Calculated properties

Compound	Symmetry	Method	C11 [GPa]	C12 [GPa]	C13 [GPa]	C33 [GPa]	C44 [GPa]	C14 [GPa]
rhombohedral terbium monobromide	R$\bar{3}$m, No. 166	r2SCAN+rVV10	77.6	23.2	9.9	39.7	9.8	4.7